Computed values

r2SCAN+rVV10 run on non-crystalline Ge29As38Se33 (remark: a learned potential made the glass) finished: phonon heat capacity C_v(100 K) in the harmonic approximation = 0.220 J/g·K, phonon heat capacity C_v(150 K) in the harmonic approximation = 0.269 J/g·K, phonon heat capacity C_v(200 K) in the harmonic approximation = 0.292 J/g·K, phonon heat capacity C_v(250 K) in the harmonic approximation = 0.305 J/g·K, phonon heat capacity C_v(300 K) in the harmonic approximation = 0.312 J/g·K, phonon heat capacity C_v(400 K) in the harmonic approximation = 0.320 J/g·K